When amorphous silicon aluminum tantalum oxynitride (Si0.49Al0.43Ta0.08O1.111N0.476) is calculated with DFT (r2SCAN) (remark: a learned potential made the glass), the formation energy is -2.361 eV/atom.

We ran r2SCAN+D3 on amorphous Ge–Te (19 at.% Ge and 81 at.% Te) (remark: a learned potential made the glass) and found that its formation energy is 0.072 eV/atom.